Simulation summary

PET-MAD-S 1.6 (machine-learned potential) gives PbSnO3 [Fd-3m] a unit cell volume (Z = 16) of 1201 Å³. r2SCAN+rVV10 predicts that MnTeS [P3m1] has a volume of the unit cell of 65.52 Å³ and a number of formula units Z of 1.